- Li3BS3 (Pnma): HSE06+D3 cell volume 465.6 Å³, number of atoms in the cell 28